First-principles data

r2SCAN+D3(BJ) run on 15R-ZnS (remark: doubtful: it includes the strain energy of another functional's geometry) finished: energy relative to the P3m1 phase = 0.69 meV/atom